First-principles data

Within DFT-PBEsol, CsMnInCl6 (P312) (remark: without LO-TO splitting) is found to have a highest-frequency Γ mode without LO–TO splitting of 265 cm-1. BaMn(PO4)2 (C2/m) was studied in DFT-HSE06, where its calculated bandgap equals 3.39 eV. Within r²SCAN shifted to the HSE06 gap with spin–orbit coupling, PbInBr2F (Pmmn) is found to have a calculated optical absorption onset relative to Eg of 0.11 eV, a photon energy hν at the 10 per micron onset of direct absorption of 3.09 eV, an optical absorption coefficient for vertical transitions at a wavelength of 589 nm of 0.00 per μm and a η_max of an ideal 0.5 μm thick solar cell (direct transitions only) of 8.2 %. ScNi2Ga2 (I4/mmm) was studied in DFT-r2SCAN, where its ΔEf equals -0.52 eV per atom. Within PET-MAD-S 1.6 (machine-learned potential), Ti4GaSn (P-6m2) is found to have a minimum optical phonon frequency ω_min at the Γ point (imaginary modes negative) of 77.75 cm-1. Sc8Ga2Si (C2/m) was studied in DFT-r2SCAN, where its ΔEf equals -0.41 eV per atom. WRe4Al (F-43m) was studied in r²SCAN+SOC, where its atomic volume equals 15.8 A^3/atom. Within HSE06 with spin–orbit coupling, p-type conduction in La2SiO4(CO3) (P-1) is found to have a maximum power factor divided by relaxation time at 300 K of 7.1 ×10¹⁰ W/(m K² s), a maximum power factor divided by relaxation time at 600 K of 11 ×10¹⁰ W/(m K² s) and a maximum power factor divided by relaxation time at 900 K of 12 ×10¹⁰ W/(m K² s). Within DFT-r2SCAN, Fe4CoSn2 (R-3m) (external pressure of 3 GPa) is found to have a length of lattice vector a of 4.232 Å, a lattice constant c of 18.75 Å, a D_calc of 8.904 g/cm^3, a nearest-neighbor distance averaged over all atoms of 2.482 Å, a min. Sn–1NN distance of 2.615 Å and a longest Sn bond length in the first coordination shell of 3.211 Å. C3BrN (P2_1/m) (lattice parameters set to C3ClN values) was studied in rVV10 (remark: doubtful: it relaxed to a cell whose proportions differ from the given one's by over 8%), where its minimum optical phonon frequency ω_min at the Γ point (imaginary modes negative) equals 50.43 cm-1. HfMnRhCu (P-42m) was studied in PET-OMat-S (machine-learned potential), where its minimum optical phonon frequency ω_min at the Γ point (imaginary modes negative) equals -61.61 cm-1. stannite Ag2ZnSnS4 was studied in mBEEF, where its atomic volume equals 23.4 A^3/atom.